DFT results

## Ba2FeSnO6 (Fm-3m)
r2SCAN+U results
energy above hull: 57 meV/atom
states at Fermi level: 0.20 per eV per atom
unenhanced Sommerfeld coefficient: 4.7 mJ/(mol K²)
density: 6.80 g/cm³
formation energy with spin-orbit coupling: -2.320 eV/atom

## BaAg2Sn3 (P6/mmm)
r2SCAN meta-GGA results
energy above hull: 80 meV/atom
cohesive energy: 3.21 eV/atom
states at Fermi level: 0.40 per eV per atom
unenhanced Sommerfeld coefficient: 5.64 mJ/(mol K²)
density: 7.26 g/cm³
formation energy with spin-orbit coupling: -0.286 eV/atom

## amorphous N-Mo-Si (36 at.% Mo and 17 at.% Si, balance N)
r2SCAN meta-GGA results
remark: a learned potential made the glass
vibrational entropy at 300 K: 2.06 k_B per atom
zero-point energy: 77.9 meV/atom

## orthorhombic SiP2 (Pbam)
r2SCAN+rVV10 results
vibrational entropy (50 K): 3.9 J/(mol K)
vibrational entropy (100 K): 14.7 J/(mol K)
vibrational entropy (200 K): 40.2 J/(mol K)
vibrational entropy (298 K): 62.1 J/(mol K)
vibrational entropy (600 K): 108.9 J/(mol K)
vibrational entropy (1000 K): 145.8 J/(mol K)

## Eu2O3 (C2/m)
r2SCAN meta-GGA results
vibrational entropy (50 K): 12.5 J/(mol K)
vibrational entropy (100 K): 38.5 J/(mol K)
vibrational entropy (200 K): 89.0 J/(mol K)
vibrational entropy (298 K): 129.0 J/(mol K)
vibrational entropy (600 K): 209.0 J/(mol K)
vibrational entropy (1000 K): 271.0 J/(mol K)
experiment: standard entropy = 146 J/(mol K) (monoclinic, 298 K)

## Li2PaPuCl8 (P-1)
r2SCAN+rVV10 results
energy above hull: 78 meV/atom
cohesive energy: 4.23 eV/atom
states at Fermi level: 0.29 per eV per atom
unenhanced Sommerfeld coefficient: 8.0 mJ/(mol K²)
density: 3.92 g/cm³
formation energy with spin-orbit coupling: -2.179 eV/atom

## Ta2Rh2In (I4/mmm)
r2SCAN meta-GGA results
energy above hull: 0.0 meV/atom
cohesive energy: 6.32 eV/atom
states at Fermi level: 0.71 per eV per atom
unenhanced Sommerfeld coefficient: 8.40 mJ/(mol K²)
density: 13.44 g/cm³
formation energy with spin-orbit coupling: -0.486 eV/atom

## ordered HfIrCoGa0.5Al0.5 (P-4m2), -2.4% biaxial strain in the (001) plane, other dimensions held
PBEsol+DMFT results
electronic heat capacity coefficient γ: 16.620 mJ/(mol K²)

## Y8PtP3Se4 (R-3m)
r2SCAN meta-GGA results
energy above hull: 40 meV/atom
cohesive energy: 5.61 eV/atom
states at Fermi level: 0.58 per eV per atom
unenhanced Sommerfeld coefficient: 21.9 mJ/(mol K²)
density: 5.75 g/cm³
formation energy with spin-orbit coupling: -1.924 eV/atom

## Pd6Cu3Ag2 (R-3m)
r2SCAN meta-GGA results
energy above hull: 33 meV/atom
cohesive energy: 3.88 eV/atom
states at Fermi level: 0.56 per eV per atom
unenhanced Sommerfeld coefficient: 14.4 mJ/(mol K²)
density: 10.9 g/cm³

## rocksalt ZrN
r2SCAN, harmonic, at constant volume results
harmonic heat capacity at 298 K by r2SCAN: 39.8 J/(mol K)
experiment: heat capacity = 40.4 J/(mol K) (B1, 298 K)

## NaHg6F12 (R-3)
r2SCAN meta-GGA results
energy above hull: 37 meV/atom
cohesive energy: 2.45 eV/atom
states at Fermi level: 0.08 per eV per atom
unenhanced Sommerfeld coefficient: 3.4 mJ/(mol K²)
density: 8.22 g/cm³
formation energy with spin-orbit coupling: -1.670 eV/atom

## AgZnTe2 (I-42d)
r2SCAN+rVV10 results
vibrational entropy (50 K): 40.0 J/(mol K)
vibrational entropy (100 K): 85.2 J/(mol K)
vibrational entropy (200 K): 146.0 J/(mol K)
vibrational entropy (298 K): 184.0 J/(mol K)
vibrational entropy (600 K): 252.8 J/(mol K)
vibrational entropy (1000 K): 303.2 J/(mol K)

## Li2CuZnF8 (Cmmm)
r2SCAN meta-GGA results
energy above hull: 29 meV/atom
cohesive energy: 3.56 eV/atom
states at Fermi level: 0.22 per eV per atom
unenhanced Sommerfeld coefficient: 6.2 mJ/(mol K²)
density: 3.94 g/cm³

## Sr4Cd2As2Se3 (P-3m1)
r2SCAN+rVV10, harmonic, at constant volume results
harmonic heat capacity at 298 K by r2SCAN: 266 J/(mol K)

## In3Se2 (Fdd2)
r2SCAN+rVV10 results
energy above hull: 99 meV/atom
cohesive energy: 3.09 eV/atom
states at Fermi level: 0.15 per eV per atom
unenhanced Sommerfeld coefficient: 1.80 mJ/(mol K²)
density: 6.55 g/cm³